Simulation summary

## Cs₂MgGeTe₄ (I-42m, tetragonal)
DFT (PBEsol) results
electron effective mass m*: 0.42 m₀

## Lu₂SeO₅ (Aem2, orthorhombic)
r2SCAN+rVV10 results
electron effective mass m*: 1.62 m₀

## RbMgRhF6 (Imma)
DFT (r2SCAN) results
electron effective mass m*: 3.20 m₀

## Ag₂BeSnS₄ (I-42m, tetragonal)
DFT (r2SCAN) results
electron effective mass m*: 0.22 m₀

## NaSrSb (P-62m, hexagonal)
r2SCAN+rVV10 results
electron effective mass m*: 0.29 m₀

## KAuNpS3 (Cmcm)
r2SCAN+rVV10 results
electron effective mass m*: 4.60 m₀

## K₂AuCuSe₂ (C2/m, monoclinic)
DFT (PBEsol) results
electron effective mass m*: 0.32 m₀

## LaMnInTe3 (Pnma)
r2SCAN+rVV10 results
electron effective mass m*: 2.90 m₀

## Be2CdZn2Te5 (I-4m2)
DFT (r2SCAN) results
electron effective mass m*: 0.20 m₀

## C₂H₅Cl₃O (Pca2₁, orthorhombic)
r2SCAN+rVV10 results
electron effective mass m*: 16.00 m₀

## ordered BaSe₀.₈S₀.₂ (Immm, orthorhombic)
r2SCAN+rVV10 results
electron effective mass m*: 0.44 m₀

## LaMnFeO₅ (Pbam, orthorhombic)
r2SCAN+U results
electron effective mass m*: 3.20 m₀

## Cd3S2Se (P-4m2)
DFT (r2SCAN) results
electron effective mass m*: 0.13 m₀

## Ba₃Sn₄P₆ (P2₁/m, monoclinic)
r2SCAN+rVV10 results
electron effective mass m*: 0.42 m₀

## Na₃Ag₃MnCl₈ (R-3m, rhombohedral)
r2SCAN+U results
electron effective mass m*: 0.40 m₀

## C₃BrN (P2₁/m, monoclinic)
HSE06+D3 results
electron effective mass m*: 1.02 m₀

## Li₂CeCu₂S₄ (C2/m, monoclinic)
DFT (r2SCAN) results
electron effective mass m*: 24.00 m₀

## LiLaTiO₄ (P4/nmm, tetragonal)
DFT (r2SCAN) results
electron effective mass m*: 0.92 m₀

## Rh(Se₂O₅)(SeO₄) (Cc, monoclinic)
DFT (r2SCAN) results
electron effective mass m*: 9.20 m₀

## Zr₂Pt₂GaP (I-42d, tetragonal)
DFT (PBEsol) results
remark: doubtful
electron effective mass m*: 0.81 m₀

## C₁₃H₁₀ClNO₂ (P-1, triclinic)
r2SCAN+rVV10 results
electron effective mass m*: 5.70 m₀

## dimagnesium carbide (Mg₂C) (Fm-3m, cubic)
PBEsol+D3(BJ) results
electron effective mass m*: 0.25 m₀

## CaThIBr5 (P1)
r2SCAN+D3(BJ) results
remark: doubtful
electron effective mass m*: 2.09 m₀

## La(OH)S (P2₁/m, monoclinic)
DFT (r2SCAN) results
electron effective mass m*: 1.50 m₀

## Lu₂Al₃P₃S₃ (Pmm2, orthorhombic)
N12 results
electron effective mass m*: 0.42 m₀

## 6H-Ba₃Cr₂WO₉ (P6₃/mmc, hexagonal)
r2SCAN+U results
electron effective mass m*: 1.80 m₀

## NaCa₂BiCl₈ (P2/m, monoclinic)
r2SCAN+rVV10 results
electron effective mass m*: 1.10 m₀

## ScSF (Pmmn, orthorhombic)
TASK results
remark: doubtful
electron effective mass m*: 1.51 m₀

## Ba2V2TeO10 (Pbca)
DFT (r2SCAN) results
electron effective mass m*: 6.50 m₀

## C30H28B2N2O4 (P-1)
r2SCAN+rVV10 results
electron effective mass m*: 6.50 m₀

## C₃₂H₂₂Br₂O₂ (P-1, triclinic)
vdW-DF-cx results
electron effective mass m*: 3.32 m₀

## Rb3Sr2RhO6 (C2/m)
DFT (r2SCAN) results
electron effective mass m*: 4.70 m₀